r²SCAN+rVV10 gives LaRhAsO in P4/nmm, #129 a conventional cell volume (Z = 2) of 143.7 Å³.
r²SCAN+rVV10 predicts that TlAg$_{3}$ZrTe$_{4}$ in P$\bar{4}$3m, #215 has a unit cell volume (9 atoms) of 310.0 Å³.
PET-OMat-S (machine-learned potential) predicts that PdNi$_{3}$GeSi$_{3}$ in Pm, #6 has a unit-cell volume of 106.1 Å³, a number of formula units Z of 1 and a volume per atom of 13.27 Å³.
r²SCAN predicts that NaHf$_{2}$N$_{3}$ in Immm, #71 has a conventional cell volume of 142.9 Å³ and a number of atoms in the cell of 12.
r²SCAN+D3(BJ)-ATM gives Nb$_{2}$O$_{2}$IBr$_{3}$ in P1, #1 a unit-cell volume (8 atoms) of 194.0 Å³.
r²SCAN gives BaMn$_{3}$S$_{4}$ in Pma2, #28 a volume of the unit cell of 404.8 Å³, a number of formula units Z of 2 and a volume per atom of 25.30 Å³.
PBE gives Pb$_{5}$Ge$_{3}$O$_{11}$ in P3, #143 a unit-cell volume of 1038 Å³, a number of atoms in the cell of 57 and a volume per atom of 18.21 Å³.
r²SCAN predicts that Ca$_{3}$Ag$_{2}$Al$_{7}$ in R$\bar{3}$m, #166 has a cell volume (hexagonal axes, Z = 3) of 726.5 Å³.
r²SCAN+rVV10 predicts that InB$_{4}$P$_{3}$Sb$_{2}$ in Cm, #8 has a unit cell volume of 333.8 Å³ and a number of formula units Z of 2.
r²SCAN gives LiNCO in Cmcm, #63 a unit cell volume (Z = 4) of 172.7 Å³.
LDA gives Ti$_{4}$GaC$_{2}$Se in P$\bar{6}$m2, #187 a unit cell volume of 104.2 Å³ and a number of formula units Z of 1.
CHGNet 0.3.0 (machine-learned potential) predicts that SrCaFe2O6 in P4/mmm has a unit cell volume (10 atoms) of 116.9 Å³.
HSE06 predicts that InGaZrSn4O13 in C2/m has a unit cell volume of 1002 Å³, a number of atoms in the cell of 80 and a volume per atom of 12.53 Å³.
r²SCAN predicts that SnO$_{2}$ in Pnma, #62 has a conventional cell volume (12 atoms) of 157.9 Å³.
PBEsol predicts that ordered GeS₀.₅Se₀.₅Te in #3 has a conventional cell volume of 350.6 Å³ and a number of atoms in the cell of 12.
r²SCAN predicts that KIrTe$_{2}$S$_{6}$ in P$\bar{3}$, #147 has a volume of the conventional unit cell of 302.7 Å³ and a number of formula units Z of 1.
PET-MAD-S 1.6 (machine-learned potential) gives SnHgS$_{2}$ in P3m1, #156 a unit cell volume (Z = 1) of 110.8 Å³.
PBEsol predicts that NiPdSn in I4/mmm, #139 has a cell volume V of 189.1 Å³ and a number of atoms in the cell of 12.
r²SCAN predicts that MnRuSn$_{4}$ in I422, #97 has a unit cell volume of 240.5 Å³ and a number of formula units Z of 2.
HSE06 predicts that rhombohedral LaFeO3 in R-3c has a cell volume (hexagonal axes) of 361.8 Å³ and a number of atoms in the cell of 30.
PET-OMat-S (machine-learned potential) gives NaLiGa$_{8}$ in C2/m, #12 a conventional cell volume of 402.2 Å³ and a number of formula units Z of 2.
r²SCAN predicts that Sc$_{2}$Rh$_{4}$Ag$_{2}$B in I4/mmm, #139 has a volume of the conventional unit cell (Z = 2) of 267.3 Å³.
HSE06 gives Sr$_{2}$PdPtGe$_{6}$ in Amm2, #38 a cell volume V of 411.9 Å³ and a number of formula units Z of 2.
r²SCAN predicts that ScInN2 in P-4m2 has a cell volume V of 59.97 Å³, a number of formula units Z of 1 and a volume per atom of 14.99 Å³.